Simulation summary

Ti2Zn5Al in Pbam; r²SCAN; E_above_hull: 0.0 meV atom⁻¹; E_coh: 2.83 eV atom⁻¹; N(EF): 0.48 per eV per atom; bare Sommerfeld coefficient: 9.12 mJ/(mol K²); calculated density: 6.37 g cm⁻³
ScNi6As4 in P-6m2, no. 187; r²SCAN; E_above_hull: 53 meV atom⁻¹; E_coh: 4.41 eV atom⁻¹; N(EF): 0.46 per eV per atom; bare Sommerfeld coefficient: 12.1 mJ/(mol K²); calculated density: 7.91 g cm⁻³